[DD-RSH-CAM] rhombohedral KZn2BO3Cl2 [R32], vacant Zn site (remark: further charges may be stable): (2−/0) charge transition level above the VBM = 4.34 eV, (2−/0) charge transition level below the CBM = 4.34 eV
[HSE06] alpha-quartz SiO2 [P3221], N on O's site next to interstitial F (remark: N_O–F_i can rearrange into a lower defect): (0/+) charge transition level above the VBM = 1.68 eV, (0/+) charge transition level below the CBM = 6.10 eV, (−/0) charge transition level above the VBM = 4.52 eV, (−/0) charge transition level below the CBM = 3.26 eV, (2−/−) charge transition level above the VBM = 5.07 eV, (2−/−) charge transition level below the CBM = 2.72 eV
[HSE06] orthorhombic BeSiAsP [I2_12_12_1], P-site O: (−/+) charge transition level above the VBM = 1.23 eV, (−/+) charge transition level below the CBM = 0.30 eV
[r²SCAN with HSE06 band edges] tetragonal AlZn2CuSe4 [I-42m], interstitial H: (−/+) charge transition level above the VBM = 1.27 eV, (−/+) charge transition level below the CBM = 0.97 eV
[r²SCAN+rVV10 with HSE06 band edges] rhombohedral InBiSe3 [R3m], vacant In site (remark: further charges may be stable): (3−/+) charge transition level above the VBM = 0.59 eV, (3−/+) charge transition level below the CBM = 0.63 eV
[r²SCAN with HSE06 band edges] triclinic Al11O15N [P1], N self-interstitial (remark: further charges may be stable): (0/+) charge transition level above the VBM = 2.66 eV, (0/+) charge transition level below the CBM = 3.30 eV
[r²SCAN+rVV10 with HSE06 band edges] tetragonal Ba2TeSe2 [I4/mmm], Se-site O (remark: further charges may be stable): (0/+) charge transition level above the VBM = 0.01 eV, (0/+) charge transition level below the CBM = 1.96 eV
[r²SCAN+rVV10 with HSE06 band edges] monoclinic InCdAgS3 [Cm], vacant S site, Wyck. 2a, frac. coords. 0.5 0 0.25: (0/2+) charge transition level above the VBM = 0.06 eV, (0/2+) charge transition level below the CBM = 1.20 eV
[r²SCAN with HSE06 band edges] kyawthuite (bismuth antimonate), Sb-site Cr: (+/2+) charge transition level above the VBM = 0.85 eV, (+/2+) charge transition level below the CBM = 3.44 eV, (0/+) charge transition level above the VBM = 1.40 eV, (0/+) charge transition level below the CBM = 2.89 eV, (−/0) charge transition level above the VBM = 1.79 eV, (−/0) charge transition level below the CBM = 2.51 eV
[r2SCAN] monoclinic hafnium dioxide, O-site S (remark: the host may rearrange around S_O(+6); S_O(+6) may not be converged): (4+/6+) charge transition level above the VBM = 0.22 eV
[r2SCAN] 2H-tungsten(IV) selenide, vacant W site: (−/0) charge transition level above the VBM = 0.32 eV, (2−/−) charge transition level above the VBM = 0.73 eV, (3−/2−) charge transition level above the VBM = 1.19 eV
[r²SCAN with HSE06 band edges] monoclinic HgCu2SiTeS3 [Cm], Te-site N: (−/0) charge transition level above the VBM = 0.05 eV, (−/0) charge transition level below the CBM = 1.16 eV
[r²SCAN with HSE06 band edges] La3CuGeS7 [P63], Cu on La's site: (2−/−) charge transition level above the VBM = 1.08 eV, (2−/−) charge transition level below the CBM = 1.63 eV
[DD-RSH-CAM] monoclinic InSbS [C2/m], S-site Cl (remark: further charges may be stable): (−/+) charge transition level above the VBM = 1.27 eV
[DD-RSH-CAM] orthorhombic osmium sesquisilicide [Pbcn], Si-site In, Wyckoff 8d, x = 0.13, y = 0.4, z = 0.4: (−/0) charge transition level above the VBM = 0.00 eV, (−/0) charge transition level below the CBM = 1.17 eV
[r²SCAN with HSE06 band edges] tetragonal barium calcium tungsten oxide [I4/m], vacant O site, crystallographic site 4e, x/a = 0, y/b = 0, z/c = 0.27 (remark: further charges may be stable): (+/2+) charge transition level above the VBM = 3.47 eV, (+/2+) charge transition level below the CBM = 0.85 eV
[r²SCAN with HSE06 band edges] orthorhombic lithium orthothioborate [Pnma], interstitial H: (−/+) charge transition level above the VBM = 1.88 eV, (−/+) charge transition level below the CBM = 2.25 eV
[DD-RSH-CAM] kesterite SnZnCuAgSe4, Ag-site Pr (remark: further charges may be stable; 4f levels left out): (0/2+) charge transition level above the VBM = 0.78 eV, (0/2+) charge transition level below the CBM = 0.28 eV
[HSE06] tetragonal magnesium ditantalate [P4_2/mnm], Ta self-interstitial: (3+/5+) charge transition level above the VBM = 3.28 eV, (3+/5+) charge transition level below the CBM = 1.12 eV, (0/+) charge transition level above the VBM = 3.82 eV, (0/+) charge transition level below the CBM = 0.59 eV
[HSE06] orthorhombic K2GeAs2 [Ibam], As-site Si (remark: further charges may be stable): (−/0) charge transition level above the VBM = 0.99 eV, (−/0) charge transition level below the CBM = 0.59 eV
[r²SCAN+rVV10 with HSE06 band edges] WMoS4 [P-6m2], Co on W's site: (−/0) charge transition level above the VBM = 0.85 eV, (−/0) charge transition level below the CBM = 0.52 eV, (2−/−) charge transition level above the VBM = 1.07 eV, (2−/−) charge transition level below the CBM = 0.30 eV
[r²SCAN+rVV10 with HSE06 band edges] monoclinic MgCa5Te6 [C2/m], Mg self-interstitial (remark: further charges may be stable): (+/2+) charge transition level above the VBM = 1.37 eV, (+/2+) charge transition level below the CBM = 1.01 eV, (0/+) charge transition level above the VBM = 2.30 eV, (0/+) charge transition level below the CBM = 0.07 eV
[r²SCAN with HSE06 band edges] orthorhombic Sn2Sr3O7 [Cmcm], vacant O site, Wyck. 4c, x/a = 0, y/b = 0.68, z/c = 0.25 (remark: further charges may be stable; The perfect crystal gains by a distortion that a defect or a carrier set off in another calculation, so it is probably unstable at 0 K, and these numbers are for the undistorted form): (0/2+) charge transition level above the VBM = 2.90 eV, (0/2+) charge transition level below the CBM = 1.19 eV
[r²SCAN+rVV10 with HSE06 band edges] monoclinic C16H6O8Pb2 [C2/m], vacant C site, atomic position 4i: 0.2, 0, 0.66 (remark: further charges may be stable): (0/+) charge transition level above the VBM = 0.31 eV, (0/+) charge transition level below the CBM = 2.94 eV, (−/0) charge transition level above the VBM = 2.83 eV, (−/0) charge transition level below the CBM = 0.42 eV